First-principles data

According to PBEsol, Y2ScAlN4 (R3m, #160) has a cell volume V (hexagonal axes) of 288.0 Å³ and a number of formula units Z of 3. At the PBEsol level, L21 Ni2MgSb shows a cell volume V (16 atoms) of 226.4 Å³. At the PBEsol level, Pb2TeSeO6 (Pm, #6) shows a cell volume V of 161.9 Å³ and a number of atoms in the cell of 10. At the PET-OMat-S (machine-learned potential) level, Ag2InBSe4 (I-4, #82) shows a cell volume V (16 atoms) of 386.4 Å³ and a volume per atom of 24.15 Å³. At the PBEsol level, Nb4GeC2Sb (P-6m2, #187) shows a cell volume V (8 atoms) of 118.4 Å³. At the r2SCAN+U level, NiMo2O6 (P21/c, #14) shows a cell volume V (36 atoms) of 390.2 Å³ and a volume per atom of 10.84 Å³. At the r2SCAN level, Zr3TiN4 (R-3m) shows a cell volume V (hexagonal axes) of 274.3 Å³ and a number of formula units Z of 3. According to MACE-MPA-0 (machine-learned potential), TiAs (P-6m2) has a cell volume V of 34.56 Å³ and a number of formula units Z of 1. According to HSE06, Rb2LiAgThO4 (Cm, #8) has a cell volume V (Z = 2) of 322.2 Å³ and a volume per atom of 17.90 Å³. According to PBEsol, InSi2NbO8 (I-4m2, #119) has a cell volume V (24 atoms) of 254.1 Å³. According to r2SCAN+rVV10, C32H30CoN2O10 (P-1) has a cell volume V (75 atoms) of 706.5 Å³. According to r2SCAN, RbKTeO3 (P-3) has a cell volume V (12 atoms) of 255.5 Å³ and a volume per atom of 21.29 Å³. At the PBEsol level, MgHg3ZnS5 (R3m, #160) shows a cell volume V (hexagonal axes) of 705.7 Å³ and a number of formula units Z of 3. At the PET-OMAD-S (machine-learned potential) level, TaNb3PN3 (Cm, #8) shows a cell volume V (Z = 2) of 190.4 Å³. At the r2SCAN+rVV10 level, AgIn4GaSe8 (P-42m, #111) shows a cell volume V of 388.8 Å³, a number of formula units Z of 1 and a volume per atom of 27.77 Å³. At the PBE level, CrTiTaO6 (P42nm, #102) shows a cell volume V (18 atoms) of 196.6 Å³. At the MACE-MPA-0 (machine-learned potential) level, LaB2O4Cl (P-1, #2) shows a cell volume V (16 atoms) of 224.7 Å³. According to r2SCAN, Sn2Ge2SSe3 (R3m, #160) has a cell volume V (hexagonal axes) of 608.2 Å³ and a number of formula units Z of 3. At the r2SCAN level, NaCa2LaS4 (P2/m, #10) shows a cell volume V (8 atoms) of 192.9 Å³. According to r2SCAN+rVV10, Ac4C2Br5 (Immm, #71) has a cell volume V (22 atoms) of 650.8 Å³ and a volume per atom of 29.58 Å³. At the SCAN level, Co3Si (Pm-3m) shows a cell volume V of 43.88 Å³ and a number of formula units Z of 1. At the r2SCANh level, TiTe7Se8O32 (P1) shows a cell volume V of 756.0 Å³ and a number of atoms in the cell of 48. According to PET-OMAD-S (machine-learned potential), Pd (Fm-3m) has a cell volume V of 58.14 Å³ and a number of atoms in the cell of 4. At the HSE12 level, cubic calcium ferrate(IV) shows a cell volume V (Z = 1) of 53.27 Å³ and a volume per atom of 10.65 Å³. At the r2SCAN level, La3Al2CrO9 (C2, #5) shows a cell volume V of 671.4 Å³, a number of formula units Z of 4 and a volume per atom of 11.19 Å³. According to GFN1-xTB (tight binding), B5P2As2Sb (R3m, #160) has a cell volume V (hexagonal axes) of 398.5 Å³ and a number of atoms in the cell of 30. At the PBEsol level, scrutinyite (lead dioxide) shows a cell volume V of 164.6 Å³ and a number of atoms in the cell of 12. According to r2SCAN, IrZn (P-6m2, #187) has a cell volume V (2 atoms) of 27.66 Å³. At the PET-OMat-S (machine-learned potential) level, SnSi3 (Cmcm, #63) shows a cell volume V of 381.5 Å³ and a number of formula units Z of 4. According to LDA, CsGdZnTe3 (Cmcm, #63) has a cell volume V (24 atoms) of 805.7 Å³. At the PBEsol level, Ti3Co2Ga (P4/mmm, #123) shows a cell volume V of 81.13 Å³ and a number of formula units Z of 1. According to PBEsol, SrAuIn (Pnma) has a cell volume V (Z = 4) of 305.6 Å³.